BaCaCu2Ag2 (P-3m1) / r²SCAN+SOC / unit cell volume 144.3 Å³ / number of atoms in the cell 6 / volume per atom 24.05 Å³
TlAuNpTe3 (P21/m) / r²SCAN+rVV10 / unit cell volume (Z = 2) 389.5 Å³
TaZr3C2N2 (P-6m2) / MS1 / unit cell volume (Z = 1) 95.98 Å³ / volume per atom 12.00 Å³
FeO(OH) (Pmc21) / r²SCAN+U+rVV10 / unit cell volume 74.40 Å³ / number of atoms in the cell 8
HfZr2CN2 (C2/c) / DFT-PBE / unit cell volume 295.0 Å³ / number of formula units Z 4
Ca2PtZn (Amm2) / DFT (r2SCAN) / unit cell volume 194.8 Å³ / number of formula units Z 2
TiWCo6 (Fm-3m) / vdW-DF2 / unit cell volume (Z = 4) 390.4 Å³
EuFeCoP2 (I-4m2) / MACE-MPA-0 (machine-learned potential) / unit cell volume (10 atoms) 147.8 Å³
ZnAl2S4 (I-4) / DFT (r2SCAN) / unit cell volume 292.2 Å³ / number of formula units Z 2 / volume per atom 20.87 Å³
Ca3La2 (C2/m) / DFT (r2SCAN) / unit cell volume 409.4 Å³ / number of formula units Z 2
ordered Ge0.625Si0.375 (P-43m) / DFT-PBEsol / unit cell volume (8 atoms) 172.9 Å³
Li10CrSi3O14 (P1) / DFT (r2SCAN) / unit cell volume 280.6 Å³ / number of atoms in the cell 28 / volume per atom 10.02 Å³
chalcopyrite AgAlS2 (I-42d) / optPBE-vdW / unit cell volume 349.7 Å³ / number of atoms in the cell 16
ThOsGe2 (Cmcm) / DFT (r2SCAN) / unit cell volume 324.5 Å³ / number of formula units Z 4
BaPt2Si2 (P4/nmm) / DFT-PBE / unit cell volume 201.1 Å³ / number of atoms in the cell 10 / volume per atom 20.11 Å³
SiGeO4 (F-43m) / rigid-ion Morse (force field) / unit cell volume 452.7 Å³ / number of formula units Z 4 / volume per atom 18.86 Å³